tetragonal MoO$_2$(101) on orthorhombic AlGaN$_2$(100) [wurtzite (11-20)] / r2SCAN+rVV10 (remark: this method failed a lab check: work of separation) / work of separation 2.92 J/m²
Ag(111) on Sn-ended Zr2SnC(0001) (211 MAX structure) / r2SCAN+rVV10 / work of separation 1.95 J/m² / work of adhesion (at most twice the metal's surface energy) 1.95 J/m² / contact angle 54.7 degrees / spacing 2.49 Å
hexagonal Mg(0001) on cubic Co$_2$MnGa(111) / r2SCAN+rVV10 / work of separation 3.02 J/m² / shortest distance across 2.50 Å / contact potential -0.408 eV
orthorhombic AlGaN$_2$(100) [wurtzite (11-20)] on monoclinic InGa$_3$N$_4$(010) [wurtzite (11-20)] / r2SCAN+rVV10 / work of separation 4.24 J/m² / shortest distance across 1.87 Å / interface dipole -0.117 eV
C2/c BiO2(100) on R-3c InF3(01-12) / r2SCAN+rVV10 / work of separation 0.251 J/m² / shortest distance across 2.63 Å / interface dipole -0.423 eV
cubic CaO(100) on orthorhombic BeSiN$_2$(010) / r2SCAN+rVV10 / work of separation 2.45 J/m² / shortest distance across 1.76 Å / interface dipole -3.87 eV
hexagonal NbN(10$\bar{1}$0) on orthorhombic As$_2$O$_5$(100) / r2SCAN+rVV10 (remark: this method failed a lab check: work of separation) / work of separation 1.56 J/m²
tetragonal BaHCl(101) on orthorhombic RuP$_2$(101) / r2SCAN+rVV10 / work of separation 1.12 J/m² / shortest distance across 1.70 Å / interface dipole -0.65 eV
rhombohedral Ga$_2$O$_3$(01$\bar{1}$2) on monoclinic HfZrO$_4$(001) [ferroelectric hafnia (100)] / r2SCAN+rVV10 / work of separation 2.43 J/m² / shortest distance across 1.91 Å / interface dipole -0.26 eV
orthorhombic Ta$_3$S$_2$(010) on monoclinic TaSb$_2$(20$\bar{1}$) / r2SCAN+rVV10 / work of separation 0.37 J/m² / shortest distance across 2.84 Å / contact potential 0.07 eV
interface between TiN(001) and NbN(001) / r2SCAN+rVV10 / work of separation 1.29 J/m² / work of adhesion (at most twice the metal's surface energy) 1.29 J/m² / contact angle 106 degrees / spacing 2.28 Å
tetragonal NbRu(101) on cubic Pd(110) / r2SCAN+rVV10 / work of separation 4.74 J/m² / shortest distance across 2.44 Å / contact potential -0.513 eV
tetragonal FePt(101) on tetragonal MgSb$_2$O$_6$(001) / r2SCAN+rVV10 (remark: this method failed a lab check: work of separation) / work of separation 2.71 J/m²
monoclinic Pt$_3$Si(110) on orthorhombic Y$_4$C$_5$(110) / r2SCAN+rVV10 / work of separation 2.76 J/m² / shortest distance across 2.03 Å / contact potential 1.83 eV
cubic Na$_2$Se(110) on cubic Na$_2$O(110) / r2SCAN+rVV10 / work of separation 0.471 J/m² / shortest distance across 2.23 Å / interface dipole 0.318 eV
Fm-3m PbSe(110) on I-42d CuAlTe2(110) / r2SCAN+rVV10 / work of separation 0.885 J/m² / shortest distance across 2.38 Å / interface dipole -0.720 eV